First-principles data

Calculations on AcRu2Ge2 (space group I4/mmm) with r2SCAN yield a volume of the unit cell (10 atoms) of 198.0 Å³ and a volume per atom of 19.80 Å³.
With PBE, we obtain for TaAl (space group Pm-3m, No. 221) a volume of the unit cell of 33.53 Å³ and a number of atoms in the cell of 2.